First-principles data

Crystal	Symmetry	Theory	Cell volume per atom [Å3/atom]
LiHgAsCl6	C2	r2SCAN+rVV10	24.5
VSbSe	C2/m	r2SCAN+rVV10	23.5